Calculated properties

1. Zr$_2$Rh on top of GaAs(110): r²SCAN energy per unit interface area -0.31 J m⁻²
2. ZrAg on top of diamond(110): r²SCAN energy per unit interface area 3.11 J m⁻²
3. Tl on GaAs(110): r²SCAN energy per unit interface area 0.69 J m⁻²
4. ScAs on top of InAlAs$_2$(001): r²SCAN energy per unit interface area 1.22 J m⁻²
5. TiN on top of InGaP$_2$(001): r²SCAN energy per unit interface area 1.56 J m⁻²
6. ScPd$_2$Ga on top of Si(111): r²SCAN energy per unit interface area 0.06 J m⁻²
7. Ta$_2$C on top of AlGaN$_2$(000$\bar{1}$): r²SCAN energy per unit interface area -0.53 J m⁻²
8. HfZn$_2$ on top of 4H-SiC(0001): r²SCAN energy per unit interface area 0.82 J m⁻²
9. Sb on top of GaSb(001): r²SCAN energy per unit interface area 0.51 J m⁻²
10. Mg3La on Si(111): r²SCAN energy per unit interface area 0.18 J m⁻²
11. TaNi$_2$Ga on top of Ge(001): r²SCAN energy per unit interface area 0.95 J m⁻²
12. VSi$_2$ on top of Si(110), with interfacial Sr: r²SCAN energy per unit interface area 1.37 J m⁻²
13. Os on CdTe(110): r²SCAN energy per unit interface area 2.47 J m⁻²
14. Ni$_3$Si on top of Si(110): r²SCAN energy per unit interface area 0.65 J m⁻²
15. Ni$_2$P on top of GaSb(001): r²SCAN energy per unit interface area 0.82 J m⁻²
16. K on diamond(110): r²SCAN energy per unit interface area 4.52 J m⁻²